{"compound": "Na2Lu(CO3)(PO4)", "space_group": "P21/m", "method": "HSE06", "calculated E_gap [eV]": 6.36}
{"compound": "AlAu6Bi", "space_group": "P4/mmm, no. 123", "method": "r²SCAN", "interband contribution to ε2 at 0.5 eV": 96, "interband contribution to ε2 at 0.75 eV": 81, "interband contribution to ε2 at 1 eV": 65, "interband contribution to ε2 at 1.25 eV": 41, "interband contribution to ε2 at 1.5 eV": 33, "interband contribution to ε2 at 2 eV": 17}
{"compound": "W2MoTe2S4", "space_group": "P-6m2", "method": "r2SCAN+rVV10", "electric field gradient (EFG) Vzz at tungsten nuclei [×10²¹ V/m²]": -19.5, "W quadrupolar asymmetry parameter ηQ": 0.00, "electric field gradient (EFG) Vzz at molybdenum nuclei [×10²¹ V/m²]": -0.75, "Mo quadrupolar asymmetry parameter ηQ": 0.00, "unsigned quadrupole coupling constant (QCC) of Mo [MHz]": 0.401, "highest zero-field quadrupole resonance frequency of the Mo nuclei [MHz]": 0.120}
{"compound": "AgGa5", "space_group": "P4/mmm, no. 123", "method": "r²SCAN", "reflectance (λ = 450 nm) [%]": 91, "reflectance (λ = 550 nm) [%]": 90, "reflectance (λ = 633 nm) [%]": 89, "reflectance (λ = 650 nm) [%]": 89}
{"compound": "HfO6Ti2", "space_group": "I4_1/amd, no. 141", "method": "r²SCAN", "density ρ [g/cm^3]": 5.57, "E_hull (compound itself excluded from the hull) [meV/atom]": 35, "energy of cohesion [eV atom⁻¹]": 7.09}
{"compound": "KCaErCl6", "space_group": "P-31c", "method": "r2SCAN+rVV10", "density-of-states mass of conduction electrons [mₑ]": 5.8, "CB effective density of states at room temperature [cm⁻³]": 3.5e+20, "energy of the next conduction band above the lowest one [eV]": 0.00}
{"compound": "Ba2GeSi", "space_group": "Amm2", "method": "r²SCAN", "electric field gradient (EFG) Vzz at germanium nuclei [×10²¹ V/m²]": -9.72, "Ge quadrupolar asymmetry parameter ηQ": 0.73, "unsigned quadrupole coupling constant (QCC) of Ge [MHz]": 46.1, "highest zero-field quadrupole resonance frequency of the Ge nuclei [MHz]": 7.33, "electric field gradient (EFG) Vzz at silicon nuclei [×10²¹ V/m²]": 3.09, "Si quadrupolar asymmetry parameter ηQ": 0.93}
{"compound": "ClLaS", "space_group": "P4/nmm, no. 129", "method": "r2SCAN+rVV10 shifted to the HSE06 gap", "refractive index perpendicular to the c axis at 589 nm": 2.30, "refractive index n in the crystallographic c direction at λ = 589 nm": 2.19}